First-principles data

tetragonal BiPd$_2$O$_4$ (#88) by r²SCAN → energy above hull 0.0 meV/atom, cohesive energy 3.98 eV/atom, states at Fermi level 0.56 per eV per atom, unenhanced Sommerfeld coefficient 9.17 mJ/(mol K²), density 9.27 g/cm³, formation energy with spin-orbit coupling -0.793 eV/atom
hexagonal LaTa$_6$Sn$_6$ (#191) by r²SCAN → energy above hull 0.0 meV/atom, cohesive energy 5.71 eV/atom, states at Fermi level 0.20 per eV per atom, unenhanced Sommerfeld coefficient 6.0 mJ/(mol K²), density 11.52 g/cm³, formation energy with spin-orbit coupling -0.242 eV/atom